Calculated properties

| compound | space group | functional | remark | result |
|---|---|---|---|---|
| SrCd2Sb2 | P-3m1 | r²SCAN | - | cell volume V 154.0 Å³; number of atoms in the cell 5 |
| SrCa3Ge2O8 | Pm | PBEsol+D3(BJ) | - | cell volume V 167.3 Å³; number of formula units Z 1 |
| Ba4Pd3As3 | Amm2 | r²SCAN | - | cell volume V 568.4 Å³; number of formula units Z 2 |
| PbSrZr2O6 | Fm-3m | r²SCAN | - | cell volume V (Z = 4) 572.6 Å³; volume per atom 14.31 Å³ |
| Ru4Pt | Immm | PET-OMat-S (machine-learned potential) | - | cell volume V 141.6 Å³; number of atoms in the cell 10 |
| In2AlN3 | P3m1 | PBE | - | cell volume V (Z = 2) 169.8 Å³ |
| CaScAl6 | P4/mmm | r²SCAN | - | cell volume V 146.0 Å³; number of formula units Z 1 |
| tetragonal rutile stannic oxide | - | PBE | - | cell volume V 77.29 Å³; number of formula units Z 2 |
| InGa2N3 | Cmc2_1 | PET-OMAD-S+D3(BJ) (machine-learned potential) | - | cell volume V (Z = 4) 297.2 Å³ |
| Pb2Ti2P3Cl3 | P-6m2 | PBE | - | cell volume V (10 atoms) 213.0 Å³ |
| VCrP | Pnma | r2SCAN+rVV10 | - | cell volume V (Z = 4) 146.2 Å³ |
| Na3Ag3As2 | R-3m | BLYP | - | cell volume V (hexagonal axes, Z = 3) 609.0 Å³ |
| NbMo2Ge6 | C222 | r²SCAN | - | cell volume V 277.4 Å³; number of formula units Z 2 |
| LaTi2Ir3 | P4/mmm | SCAN+rVV10 | - | cell volume V 99.99 Å³; number of formula units Z 1 |
| Mn3RhN | Pm-3m | PBEsol | doubtful | cell volume V 50.89 Å³; number of formula units Z 1 |
| Y3ZrFe14B6 | P6/mmm | PBE | - | cell volume V 285.6 Å³; number of atoms in the cell 24 |
| FeCoPtAu5 | Pmm2 | HISS | - | cell volume V (8 atoms) 131.7 Å³ |
| Ti4VPd3 | P4/mmm | PET-OMat-S (machine-learned potential) | - | cell volume V 124.9 Å³; number of formula units Z 1 |
| TaNb3P4 | Pmm2 | PBEsol | - | cell volume V 124.3 Å³; number of formula units Z 1; volume per atom 15.54 Å³ |
| Ta5Cu | Cmmm | r2SCAN+SOC | - | cell volume V 204.3 Å³; number of atoms in the cell 12 |
| WVS4 | P-6m2 | PBE+D3(BJ) | - | cell volume V 101.6 Å³; number of formula units Z 1 |
| Y2RhSi3 | P6_3/mmc | r²SCAN | - | cell volume V 457.0 Å³; number of atoms in the cell 24 |
| Tl2Cu2SnS4 | Ibam | HSEsol | - | cell volume V 798.5 Å³; number of formula units Z 4; volume per atom 22.18 Å³ |
| TaNbMoNi | F-43m | mBEEF | - | cell volume V (16 atoms) 244.0 Å³ |
| NiAuSn6 | R-3 | PBEsol | - | cell volume V (hexagonal axes) 563.0 Å³; number of atoms in the cell 24; volume per atom 23.46 Å³ |
| Al2SeS | P3m1 | PBE+D3(BJ) | - | cell volume V 183.5 Å³; number of formula units Z 2 |
| TiVO4 | I-4m2 | CHGNet 0.3.0 (machine-learned potential) | - | cell volume V 139.8 Å³; number of atoms in the cell 12 |
| Nb4AlSiC2 | P-6m2 | PBEsol | - | cell volume V 111.9 Å³; number of formula units Z 1 |
| Hg4CdTe5 | P2_1 | r2SCAN+rVV10 | - | cell volume V 2311 Å³; number of formula units Z 6 |
| RbMgBi | P4/nmm | HSE06 | - | cell volume V (6 atoms) 216.4 Å³ |
| AuCu2InSn4 | P-3m1 | HSE06 | - | cell volume V 178.2 Å³; number of atoms in the cell 8 |
| NaLiZnSe2 | C2/m | SevenNet-l3i5 (machine-learned potential) | - | cell volume V (Z = 4) 458.9 Å³ |